## rhombohedral CaNiRh2Ga4 (R-3m)
DFT-r2SCAN results
reflectivity at 450 nm: 44 %
reflectivity at 550 nm: 52 %
reflectivity at 633 nm: 63 %
reflectivity at 650 nm: 63 %

## Sc6Ni5Al (Cmmm)
DFT-r2SCAN results
reflectivity at 450 nm: 42 %
reflectivity at 550 nm: 37 %
reflectivity at 633 nm: 37 %
reflectivity at 650 nm: 37 %

## tetragonal Ta2WCr (P4/mmm)
DFT-r2SCAN results
reflectivity at 450 nm: 51 %
reflectivity at 550 nm: 50 %
reflectivity at 633 nm: 52 %
reflectivity at 650 nm: 53 %

## MnB (Cmcm)
DFT-r2SCAN results
reflectivity at 450 nm: 48 %
reflectivity at 550 nm: 53 %
reflectivity at 633 nm: 52 %
reflectivity at 650 nm: 53 %

## tetragonal ZrRhIr2 (P4/mmm)
DFT-r2SCAN results
reflectivity at 450 nm: 55 %
reflectivity at 550 nm: 51 %
reflectivity at 633 nm: 56 %
reflectivity at 650 nm: 58 %

## hexagonal Ba4Al3Ge5 (P-6m2)
DFT-r2SCAN results
reflectivity at 450 nm: 39 %
reflectivity at 550 nm: 42 %
reflectivity at 633 nm: 37 %
reflectivity at 650 nm: 36 %

## orthorhombic SrAg2ZnSn (Imm2)
DFT-r2SCAN results
reflectivity at 450 nm: 63 %
reflectivity at 550 nm: 69 %
reflectivity at 633 nm: 65 %
reflectivity at 650 nm: 65 %

## Hf2Ru3Al (P4/mmm)
DFT-r2SCAN results
reflectivity at 450 nm: 49 %
reflectivity at 550 nm: 47 %
reflectivity at 633 nm: 45 %
reflectivity at 650 nm: 45 %

## Y2Sc2Si2C (I4/mmm)
DFT-r2SCAN results
reflectivity at 450 nm: 45 %
reflectivity at 550 nm: 50 %
reflectivity at 633 nm: 49 %
reflectivity at 650 nm: 49 %

## rhombohedral SrNi2Zn (R3m)
DFT-r2SCAN results
reflectivity at 450 nm: 56 %
reflectivity at 550 nm: 49 %
reflectivity at 633 nm: 49 %
reflectivity at 650 nm: 50 %

## Heusler Pd2ZrAl (Fm-3m)
DFT-r2SCAN results
reflectivity at 450 nm: 35 %
reflectivity at 550 nm: 41 %
reflectivity at 633 nm: 38 %
reflectivity at 650 nm: 39 %

## monoclinic RbCuScSe3 (P21/m)
r2SCAN+rVV10 results
reflectivity at 450 nm: 23 %
reflectivity at 550 nm: 17 %
reflectivity at 633 nm: 16 %
reflectivity at 650 nm: 15 %

## rhombohedral ordered Ga0.2Al0.8 (R-3m)
DFT-r2SCAN results
reflectivity at 450 nm: 91 %
reflectivity at 550 nm: 90 %
reflectivity at 633 nm: 89 %
reflectivity at 650 nm: 89 %

## cubic Mg4Ir7Sb6 (Im-3m)
DFT-r2SCAN results
reflectivity at 450 nm: 47 %
reflectivity at 550 nm: 48 %
reflectivity at 633 nm: 49 %
reflectivity at 650 nm: 48 %

## Ti3PdN (Cmcm)
DFT-r2SCAN results
reflectivity at 450 nm: 48 %
reflectivity at 550 nm: 55 %
reflectivity at 633 nm: 58 %
reflectivity at 650 nm: 58 %

## cubic Ba4SrPa3O12 (Im-3m)
DFT-r2SCAN results
reflectivity at 450 nm: 12 %
reflectivity at 550 nm: 12 %
reflectivity at 633 nm: 12 %
reflectivity at 650 nm: 12 %

## tetragonal CaIr2GeSi (I4mm)
DFT-r2SCAN results
reflectivity at 450 nm: 37 %
reflectivity at 550 nm: 44 %
reflectivity at 633 nm: 46 %
reflectivity at 650 nm: 48 %

## tetragonal Ta5Ni4P4 (I4/m)
DFT-r2SCAN results
reflectivity at 450 nm: 49 %
reflectivity at 550 nm: 50 %
reflectivity at 633 nm: 51 %
reflectivity at 650 nm: 52 %

## tetragonal Ba2Pt3CuGa4 (P-4m2)
DFT-r2SCAN results
reflectivity at 450 nm: 49 %
reflectivity at 550 nm: 62 %
reflectivity at 633 nm: 61 %
reflectivity at 650 nm: 62 %

## CaCu3Ru4O12 (Im-3)
DFT-r2SCAN results
reflectivity at the dip wavelength: 23 %

## Mg4Ni5Bi4 (R3m)
DFT-r2SCAN results
reflectivity at 450 nm: 52 %
reflectivity at 550 nm: 42 %
reflectivity at 633 nm: 36 %
reflectivity at 650 nm: 37 %

## tetragonal ThRu2Ge2 (I4/mmm)
DFT-r2SCAN results
reflectivity at 450 nm: 41 %
reflectivity at 550 nm: 43 %
reflectivity at 633 nm: 45 %
reflectivity at 650 nm: 44 %

## ScAuZnIn (F-43m)
DFT-r2SCAN results
reflectivity at 450 nm: 55 %
reflectivity at 550 nm: 59 %
reflectivity at 633 nm: 62 %
reflectivity at 650 nm: 63 %

## Sr2Ir3 (Cmce)
DFT-r2SCAN results
reflectivity at 450 nm: 52 %
reflectivity at 550 nm: 52 %
reflectivity at 633 nm: 53 %
reflectivity at 650 nm: 53 %

## SrRhPdBi2 (P21/m)
r2SCAN+rVV10 results
reflectivity at 450 nm: 32 %
reflectivity at 550 nm: 45 %
reflectivity at 633 nm: 52 %
reflectivity at 650 nm: 55 %

## rhombohedral Y8SiAs3Te4 (R-3m)
r2SCAN+rVV10 results
reflectivity at 450 nm: 32 %
reflectivity at 550 nm: 29 %
reflectivity at 633 nm: 30 %
reflectivity at 650 nm: 30 %

## SrAg6Al6 (Immm)
DFT-r2SCAN results
reflectivity at 450 nm: 65 %
reflectivity at 550 nm: 66 %
reflectivity at 633 nm: 69 %
reflectivity at 650 nm: 69 %

## monoclinic Ba2Ga2Ge2As (C2/m)
DFT-r2SCAN results
reflectivity at 450 nm: 45 %
reflectivity at 550 nm: 48 %
reflectivity at 633 nm: 46 %
reflectivity at 650 nm: 45 %

## β-plumbic oxide
DFT-r2SCAN results
reflectivity at 450 nm: 19 %
reflectivity at 550 nm: 19 %
reflectivity at 633 nm: 20 %
reflectivity at 650 nm: 20 %

## orthorhombic Rh4ZnB3 (Pmmm)
DFT-r2SCAN results
reflectivity at 450 nm: 41 %
reflectivity at 550 nm: 45 %
reflectivity at 633 nm: 48 %
reflectivity at 650 nm: 49 %

## tetragonal BaPd4Si2 (P42/mnm)
DFT-r2SCAN results
reflectivity at 450 nm: 51 %
reflectivity at 550 nm: 50 %
reflectivity at 633 nm: 55 %
reflectivity at 650 nm: 57 %

## monoclinic Ta2PtS6 (C2/m)
r2SCAN+rVV10 results
reflectivity at 450 nm: 32 %
reflectivity at 550 nm: 32 %
reflectivity at 633 nm: 29 %
reflectivity at 650 nm: 29 %